Sr₂LaSbO₆ in R3̄, #148
functional: DFT-r2SCAN
maximum polar LO phonon wavenumber: 688 cm-1